DFT results

DFT-r2SCAN predicts that Cu2GaBSe4 (I-4) has a magnetic moment of 0.00 μB per formula unit.
DFT-PBE gives tetragonal thallium sulfide (TlS) (I4/mcm) a total spin moment of 0.00 μB/formula unit.
TM predicts that tetragonal sodium chromium oxide (Na₃CrO₄) (I-42m) has a net magnetic moment of 1.00 μB per formula unit.
r²SCAN+rVV10 gives monoclinic PbReO₄Cl (Cm) a net moment per formula unit of 0.00 μB.